Simulation summary

We ran SevenNet-0 (machine-learned potential) on InGa3AlSb5 (space group Imm2) and found that its unit-cell volume is 627.3 Å³, its number of formula units Z is 2 and its volume per atom is 31.37 Å³. When Zn<sub>3</sub>Ni<sub>2</sub>Sr (space group P6/mmm, hexagonal) is calculated with DFT-r2SCAN, the conventional cell volume (Z = 1) is 98.34 Å³ and the volume per atom is 16.39 Å³. We ran DFT-PBEsol on Pd<sub>3</sub>Ti<sub>3</sub>Si<sub>2</sub>Ge (space group P-6, hexagonal) and found that its unit cell volume is 132.5 Å³ and its number of formula units Z is 1. We ran DFT (LDA) on RuAuF6 (space group R-3) and found that its cell volume (hexagonal axes, 24 atoms) is 295.3 Å³ and its volume per atom is 12.30 Å³.